r²SCAN+rVV10 gives GaLa<sub>4</sub>AsSe<sub>2</sub> (space group P2/m, No. 10) an energy above the ground-state hull of 59 meV per atom, an E<sub>coh</sub> of 5.30 eV atom⁻¹, a DOS(E<sub>F</sub>) of 0.29 per eV per atom, an unrenormalized Sommerfeld coefficient γ<sub>0</sub> of 5.44 mJ/(mol K²) and a density ρ of 6.07 g/cc.